Simulation summary

Ca7Sb3O2 (I4/mmm), (001) surface by RPBE -> energy of carbon adsorption with the revised Perdew–Burke–Ernzerhof (RPBE) functional 3.26 eV